First-principles data

formula  space group  system  functional  smaller of the magnetic-ion shares of the valence and conduction band edge states in DMFT, taken as 0 when no gap exists or a wide band sets it [%]  electronic heat capacity coefficient by DMFT [mJ/(mol K²)]
BeCoO<sub>3</sub>  R3m  double counting: following, kelvin: 600  PBEsol+DMFT at 600 K  0.0  20.0
4H-barium rhodate (BaRhO3)  P6<sub>3</sub>/mmc  double counting: following, kelvin: 600  PBEsol+DMFT at 600 K  0.0  22.0
BaLa2Ti2O7  I4/mmm  double counting: following, kelvin: 600  PBEsol+DMFT at 600 K  0.0  24
NiNb<sub>3</sub>S<sub>6</sub>  P6<sub>3</sub>22  double counting: fixed, kelvin: 600  PBEsol+DMFT at 600 K with a fixed double counting  0.0  42
Ni<sub>2</sub>VGa  Fm-3m  double counting: fixed, kelvin: 600  PBEsol+DMFT at 600 K with a fixed double counting  0.0  9.6
CaCu<sub>3</sub>Rh<sub>4</sub>O<sub>12</sub>  Im-3  -  PBEsol+DMFT at 600 K  0.0  48
Ni<sub>2</sub>V<sub>5</sub>S<sub>10</sub>  C2/m  double counting: fixed, kelvin: 600  PBEsol+DMFT at 600 K with a fixed double counting  0.0  107